VNi4As2 (P42/mnm), double counting: fixed, kelvin: 600; PBEsol+DMFT at 600 K with a fixed double counting; magnetic ions' share of the states at the poorer edge of the gap by DMFT, taken as 0 if there is no gap or a wide band sets it: 0.0 %
Fe2Co (I4/mmm, tetragonal), double counting: fixed, kelvin: 1200; PBEsol+DMFT at 1200 K with a fixed double counting; magnetic ions' share of the states at the poorer edge of the gap by DMFT, taken as 0 if there is no gap or a wide band sets it: 0.0 %